{"formula": "monoclinic K2CrCl4", "sg": "#12", "xc": "r2SCAN+rVV10", "theoretical density [g cm⁻³]": 2.06, "cohesive energy (E_coh) [eV per atom]": 3.46}
{"formula": "orthorhombic CsCr2F6", "sg": "#74", "xc": "HSE", "computed VBM–CBM gap [eV]": 1.81}
{"formula": "monoclinic BiSbOS2", "sg": "#11", "xc": "r2SCAN+rVV10", "electron DOS mass [m0]": 0.99, "minimum directional electron effective mass [m0]": 0.21, "heaviest principal electron mass [m0]": 41.14, "vertical energy gap from the conduction band edge to the next band up [eV]": 0.15, "hole density-of-states effective mass [m0]": 0.60, "smallest principal effective mass of holes [m0]": 0.10}
{"formula": "alpha-Sr2V2O7", "sg": "P-1", "xc": "r²SCAN", "high-frequency dielectric constant ε∞": 3.42, "wavenumber of the softest optical phonon [cm^-1]": 46, "wavenumber of the highest vibrational mode at the Brillouin zone center with TO–LO splitting [cm^-1]": 970, "1/ε∞ − 1/ε_0": 0.197}